Calculated properties

InPbTe2 (P4/mmm) was studied in GGA-PBEsol, where its volume of the conventional unit cell equals 125.4 Å³ and its number of atoms in the cell equals 4.
TaSi5C5Sn (Cm) was studied in GGA-PBEsol, where its volume of the conventional unit cell equals 304.4 Å³ and its number of formula units Z equals 2.
YIn3Cl6 (P21) was studied in r2SCAN+rVV10, where its volume of the conventional unit cell equals 591.4 Å³, its number of atoms in the cell equals 20 and its volume per atom equals 29.57 Å³.
Within MACE-MPA-0 (machine-learned potential), HfNbRu2O8 (C2/m) is found to have a volume of the conventional unit cell of 283.8 Å³, a number of formula units Z of 2 and a volume per atom of 11.83 Å³.